{"compound": "rhombohedral Cr3Mg2ScSe8", "space_group": "No. 166", "system": "T = 300 K", "method": "r2SCAN meta-GGA", "frequency at 50% cumulative lattice thermal conductivity for 100 nm grains [1/cm]": 58, "frequency at 90% cumulative lattice thermal conductivity for 100 nm grains [1/cm]": 129}
{"compound": "tetragonal BeN2Sn", "space_group": "No. 122", "system": "T = 600 K", "method": "r2SCAN meta-GGA", "lattice thermal conductivity κ_L [W/(m K)]": 11, "isotope-pure lattice thermal conductivity (LTC) [W/(m K)]": 11, "κ_ph with boundary scattering for 100 nm grains [W/(m K)]": 7.0, "thermal diffusivity of the lattice [mm²/s]": 3.2, "volumetric specific heat at constant volume [MJ/(m³ K)]": 3.34, "anharmonic phonon linewidth as a percentage of phonon frequency (weighted by heat capacity)": 1.4}